First-principles data

crystal & symmetry & theory & result \\
\hline
orthorhombic ZrMoGeSi$_{3}$ & Amm2 & PET-OMat-S (machine-learned potential) & volume of the unit cell 184.8 Å³; number of formula units Z 2; volume per atom 15.40 Å³ \\
tetragonal RbLiS & P4/nmm & PET-OMat-S (machine-learned potential) & volume of the unit cell 144.8 Å³; number of atoms in the cell 6; volume per atom 24.13 Å³ \\
tetragonal AuZn$_{4}$ & I4/mmm & MS-B86bl & volume of the unit cell (Z = 2) 150.3 Å³ \\
trigonal ordered CdS$_{0.5}$Se$_{0.5}$ & P3m1 & DFT (PBE) & volume of the unit cell 111.4 Å³; number of atoms in the cell 4 \\
cubic cesium thallium trichloride & Fm$\bar{3}$m & r²SCAN+rVV10 & volume of the unit cell (Z = 8) 1350 Å³ \\
hexagonal WFe$_{2}$ & P6$_{3}$/mmc & MACE-MPA-0 (machine-learned potential) & volume of the unit cell 146.4 Å³; number of formula units Z 4 \\
hexagonal Rb$_{3}$CoO$_{3}$I & P6$_{3}$/m & r²SCAN+U+rVV10 & volume of the unit cell 401.3 Å³; number of formula units Z 2; volume per atom 25.08 Å³ \\
TiF2 & R3m & r²SCAN+D3(BJ) & volume of the unit cell (hexagonal axes) 102.3 Å³; number of formula units Z 3 \\
rhombohedral CaMgPCl & R$\bar{3}$m & vdW-DF3-opt1 & volume of the unit cell (hexagonal axes) 554.6 Å³; number of formula units Z 6 \\
SiC & P3m1 & DFT (PBEsol) & volume of the unit cell (10 atoms) 104.9 Å³ \\
monoclinic tin sesquisulfide & P2$_{1}$/m & BEEF-vdW & volume of the unit cell 262.4 Å³; number of formula units Z 2; volume per atom 26.24 Å³ \\
V4MoC4 & I4/m & r2SCAN meta-GGA & volume of the unit cell (Z = 2) 180.2 Å³; volume per atom 10.01 Å³ \\